Simulation summary

cubic CsCaAlF6 [No. 216] was studied in r2SCAN, where its unit cell volume (Z = 4) equals 572.0 Å³.
orthorhombic InRuO4 [No. 65] was studied in r2SCAN, where its cell volume V equals 143.0 Å³ and its number of formula units Z equals 2.
Within LDA, rhombohedral MgSnCSe [No. 160] is found to have a volume of the conventional unit cell (hexagonal axes) of 257.5 Å³ and a number of formula units Z of 3.
monoclinic RbCd(SCN)3 [No. 14] was studied in HSE06, where its volume of the conventional unit cell (Z = 4) equals 1023 Å³.
PdCoNi6 [P4/mmm] was studied in PBE, where its volume of the unit cell (8 atoms) equals 92.09 Å³.
Pd2Ni3GeSi3 [Amm2] was studied in WC, where its unit cell volume equals 232.5 Å³ and its number of atoms in the cell equals 18.
trigonal WGeSi2O8 [No. 143] was studied in PBEsol, where its volume of the unit cell equals 216.3 Å³ and its number of atoms in the cell equals 12.
Within SG4, Zn3STe2 [Cmc21] is found to have a conventional cell volume (Z = 4) of 590.9 Å³.
Hf4C3O [Cmmm] was studied in r2SCAN, where its unit cell volume (Z = 2) equals 197.0 Å³.
Within PET-MAD-S 1.6 (machine-learned potential), Ti2VCN2 [P-3m1] is found to have a cell volume (Z = 1) of 56.64 Å³ and a volume per atom of 9.440 Å³.
orthorhombic Ge2NF [No. 31] was studied in rev-vdW-DF2, where its conventional cell volume (Z = 2) equals 117.5 Å³.
SnGe2Si3N8 [C2] was studied in PET-OMat-S (machine-learned potential), where its unit-cell volume equals 315.8 Å³ and its number of formula units Z equals 2.
Within r2SCAN, trigonal Au3Ga2 [No. 164] is found to have a volume of the conventional unit cell (5 atoms) of 94.64 Å³.
Within r2SCAN, tetragonal Mn2Fe2NiPd2 [No. 107] is found to have a conventional cell volume (Z = 2) of 180.5 Å³ and a volume per atom of 12.90 Å³.
Within LDA, calcite-type aluminum orthoborate is found to have a unit cell volume (hexagonal axes, Z = 6) of 232.4 Å³.
NiAu [C2/m] was studied in PBEsol, where its cell volume equals 109.4 Å³ and its number of formula units Z equals 4.